Computed values

r2SCAN+U run on Co3Li4Ni3O12 [P-1] finished: max. atomic-sphere spin moment ms = 0.99 μ_B
r2SCAN with HSE06 band edges run on YAl3N4 [Cm], interstitial H, in the growth that favours it most (remark: further charges may be stable) finished: ΔEf(q = +1) with the Fermi energy at the VBM = -1.74 eV, ΔEf(q = -1) with the Fermi energy at the VBM = 4.24 eV
r2SCAN meta-GGA run on IrO4Rb [C2/c] finished: band gap Eg neglecting spin-orbit coupling (r2SCAN) = 0.75 eV
r2SCAN meta-GGA run on CInRuY2 [P4/mmm] (remark: metallic, and in good metals electrons carry most of the heat) finished: K/G = 1.95, P-wave velocity VP = 5.29 km/s, transverse acoustic velocity = 2.92 km/s, Debye-averaged speed of sound = 3.25 km/s, ΘD = 358 K, κL,min = 0.85 W m-1 K-1
r2SCAN+rVV10 run on BaHoLiTe3 [Cmcm] (remark: 4f levels left out) finished: computed smallest direct gap = 1.41 eV, computed band gap with SOC = 0.94 eV, computed lowest direct energy gap with spin–orbit effects = 1.27 eV
r2SCAN meta-GGA run on AlBiO4 [Cmmm], (331) facet, O termination above BiAlO2, from the bulk band edges finished: surface ionization potential (IP) = 7.43 eV
r2SCAN+SOC run on CoNSc3 [Pm-3m] (remark: doubtful) finished: computed band gap = 0.00 eV
HSE06 hybrid DFT run on CaGeMg [Pnma], (001) facet, Ca termination above Ge, from the bulk band edges finished: surface EA = 2.18 eV
r2SCAN+rVV10 run on Cs3PuS8Sm3 [R-3m] finished: net non-4f magnetic moment = 4 μB per formula unit, magnetization excluding 4f moments = 0.099 T
r2SCAN+rVV10 run on BaSc2Se4 [Pnma] finished: zz component of the Ba electric-field-gradient tensor in its principal axis system = 5.72 ×10²¹ V/m², Ba quadrupolar asymmetry parameter ηQ = 0.37, Ba quadrupolar coupling magnitude = 32.7 MHz, frequency of the uppermost Ba NQR line = 16.7 MHz
HSE06 hybrid DFT run on amorphous Al2SiO5, interstitial N (remark: this method missed its lab check; a learned potential made the glass; HSE06 spreads holes too much in silica; often inside a band) finished: 1σ site-to-site variation in the vertical trap level above EV, charge state change 0 to +1 = 0.19 eV
HSE06 + spin-orbit coupling run on Ag2CdSiSe2S2 [C2], electrons finished: highest power factor normalised by the relaxation time at room temperature = 1.7 ×10¹⁰ W/(m K² s), highest power factor normalised by the relaxation time at 600 K = 4.8 ×10¹⁰ W/(m K² s), highest power factor normalised by the relaxation time at 900 K = 8.5 ×10¹⁰ W/(m K² s)
r2SCAN meta-GGA run on θ-Al13Fe4, neutral Va_Al, under Al-rich growth conditions, 2a site at x = 0, y = 0, z = 0 finished: E_f (unrelaxed) = 1.90 eV, variation of the total magnetic moment = 0.0 μ_B
r2SCAN with HSE06 band edges run on Al2C3N6 [R-3c], Va_Al finished: (-2/-3) defect level above the top of the valence band = 2.55 eV, (-2/-3) defect level below the bottom of the conduction band = 1.62 eV
r2SCAN+U and HSE06 run on Mn4B2S6O25 [P-3] finished: position of the strongest infrared absorption band = 1151 cm-1, absolute infrared intensity of the most intense band = 5108 km/mol, total infrared intensity = 28761 km/mol, largest ωLO among the polar modes = 1455 cm-1
r2SCAN+rVV10 run on As2Ca3 [Fddd], treated as non-magnetic finished: density = 2.64 g/cm^3, cohesive energy per atom = 3.76 eV per atom [experimental value: As2Ca3 (phase not stated): density 3.031 g/cm³ (298 K)]